Simulation summary

Q: What does r2SCAN give for the (110) surface of CrGa4 (Im-3m) (ending in half a plane of Ga over CrGa2)?
A: The E_vac − EF is 3.91 eV.

Task: estimate the r2SCAN result for the (112) surface of HfTa2B4 (Immm).
Answer: E_vac − EF 4.26 eV

Q: What does SG4 give for a (110)-oriented surface of cobalt palladium arsenide (CoPdAs6) (C2/m) (8.9 Å film)?
A: The E_vac − EF is 4.63 eV.

Task: estimate the HSE06 result for a (11-20)-oriented surface of hafnium sulfide (Hf2S3) (R-3) (12.1 Å film).
Answer: E_vac − EF 4.28 eV

Task: estimate the r2SCAN result for A15 Mo3Si(111) surface (Pm-3n).
Answer: E_vac − EF 4.13 eV

Task: estimate the r²SCAN+SOC result for the (100) surface of TiNb7 (I4/mmm) (6.9 Å film).
Answer: E_vac − EF 4.68 eV

Q: What does HSE06 give for the (010) surface of CrRu5 (Cm) (8.0 Å film)?
A: The E_vac − EF is 4.34 eV.

Q: What does r2SCAN give for intermetallic Pd4CuAg(01-11) surface (P-3m1)?
A: The E_vac − EF is 4.90 eV.

Q: What does r²SCAN+rVV10 give for intermetallic Sr4RhAg2(110) surface (C2/m) (8.8 Å film)?
A: The E_vac − EF is 2.51 eV.

Q: What does HSE06 give for the (100) surface of LaRhPdIn2 (P4/nmm) (4.5 Å film)?
A: The E_vac − EF is 3.48 eV.

Task: estimate the r2SCAN result for B1 TiC(111) surface (terminated by a half layer of Ti over C).
Answer: E_vac − EF 2.50 eV
Measurements on the (111) surface of TiC (Fm-3m) find a work function of 4.7 eV ((111) face).

Task: estimate the r2SCAN result for a (100)-oriented surface of iron aluminum silicide (Fe2Al3Si) (Fd-3m) (terminated by a half layer of Al over Al).
Answer: E_vac − EF 4.39 eV

Task: estimate the r2SCAN result for intermetallic Fe3Zn5(111) surface (Cmmm).
Answer: E_vac − EF 4.42 eV

Task: estimate the r2SCAN result for a (510)-oriented surface of nickel silicide (Ni7Si3) (C2/m) (no spin).
Answer: E_vac − EF 5.06 eV

Q: What does r2SCAN give for Zr6CN(2-1-12) surface (P-31c) (terminated by C over 2 Zr)?
A: The E_vac − EF is 3.65 eV.

Task: estimate the PBEsol result for a (001)-oriented surface of lithium lanthanum germanide (LiLaGe2) (Pnma) (10.8 Å film).
Answer: E_vac − EF 3.48 eV